r2SCAN run on Sr₃Ag₂O₆ (space group Pmmm) finished: unit cell volume = 172.0 Å³, number of atoms in the cell = 11, volume per atom = 15.64 Å³
PBEsol run on SnSi₄ (space group R3m) finished: unit cell volume (hexagonal axes) = 678.5 Å³, number of formula units Z = 6
PET-MAD-S 1.6+D3(BJ) (machine-learned potential) run on ordered InAs₀.₃₇₅Sb₀.₆₂₅ (space group Cm) finished: unit cell volume (32 atoms) = 1020 Å³
OFR2 run on Na2YBiO4 (space group P2/m) finished: unit cell volume (Z = 1) = 113.5 Å³
r²SCAN+D3(BJ) run on C₅H₈O₃S₂ (space group P2₁/c) finished: unit cell volume = 778.3 Å³, number of atoms in the cell = 72
r2SCAN run on LiMoS2 (space group P-1) finished: unit cell volume (16 atoms) = 246.6 Å³
r2SCAN run on L21 GdAg₂In finished: unit cell volume = 342.2 Å³, number of formula units Z = 4
HSE06 run on Y2S2Te (space group Immm) finished: unit cell volume (10 atoms) = 301.8 Å³, volume per atom = 30.18 Å³
PET-OMAD-S (machine-learned potential) run on Y₂SbTe (space group P4/mmm) finished: unit cell volume (Z = 1) = 112.6 Å³
PBEsol run on NiInSn (space group Ima2) finished: unit cell volume = 216.9 Å³, number of atoms in the cell = 12
BLYP run on BaYNaTe₃ (space group Cmcm) finished: unit cell volume (Z = 4) = 883.5 Å³
PBEsol run on CsSi (space group I4₁/acd) finished: unit cell volume (Z = 32) = 2283 Å³, volume per atom = 35.67 Å³
r²SCAN+U run on Na₂Co₅I₁₂ (space group P2/m) finished: unit cell volume = 656.6 Å³, number of formula units Z = 1
r²SCAN+rVV10 run on CuPO₂F₂ (space group C2/m) finished: unit cell volume (24 atoms) = 342.2 Å³, volume per atom = 14.26 Å³
r2SCAN run on MgCdZnO3 (space group Imm2) finished: unit cell volume (Z = 2) = 157.9 Å³
PET-MAD-S 1.6 (machine-learned potential) run on CdSnMoO6 (space group P312) finished: unit cell volume (9 atoms) = 114.2 Å³, volume per atom = 12.69 Å³
PET-MAD-S 1.6 (machine-learned potential) run on BaCa₂F₆ (space group Immm) finished: unit cell volume = 278.8 Å³, number of atoms in the cell = 18
GFN1-xTB (tight binding) run on anti-rutile Ti₂N finished: unit cell volume = 73.94 Å³, number of formula units Z = 2
HSE06 run on L12 HfPt₃ finished: unit cell volume = 63.66 Å³, number of formula units Z = 1
r²SCAN+rVV10 run on GdRh₃Te₆ (space group R3̄) finished: unit cell volume (hexagonal axes) = 808.5 Å³, number of formula units Z = 3
PET-OMAD-S (machine-learned potential) run on SnPb₄S₂Te₃ (space group I4mm) finished: unit cell volume (Z = 2) = 600.9 Å³, volume per atom = 30.04 Å³
LDA run on BP (space group P6₃/mmc) finished: unit cell volume = 61.98 Å³, number of atoms in the cell = 4
r2SCAN run on η-Ti₄Ni₂N finished: unit cell volume (Z = 16) = 1425 Å³, volume per atom = 12.72 Å³
r2SCAN run on ZrMnB4 (space group P6/mmm) finished: unit cell volume = 54.24 Å³, number of atoms in the cell = 6, volume per atom = 9.040 Å³
PBEsol run on V₃SiC (space group Cmcm) finished: unit cell volume = 225.8 Å³, number of atoms in the cell = 20, volume per atom = 11.29 Å³
r2SCAN run on WAg2Cu (space group I4/mmm) finished: unit cell volume = 122.6 Å³, number of formula units Z = 2
MACE-MPA-0 (machine-learned potential) run on YRe₂SiC (space group Cmcm) finished: unit cell volume (Z = 4) = 313.9 Å³
r2SCAN run on Pd finished: unit cell volume (4 atoms) = 59.93 Å³
r2SCAN run on BaSr₄Au (space group C2/c) finished: unit cell volume (Z = 4) = 1227 Å³
r²SCAN+U run on monoclinic beta-MoO₃ finished: unit cell volume (16 atoms) = 210.6 Å³
PET-OMat-S+D3(BJ) (machine-learned potential) run on ScAlPAs (space group Cm) finished: unit cell volume (16 atoms) = 315.0 Å³, volume per atom = 19.69 Å³
r²SCAN+D3 run on Ba2GaSe4 (space group P21/c) finished: unit cell volume = 1704 Å³, number of atoms in the cell = 56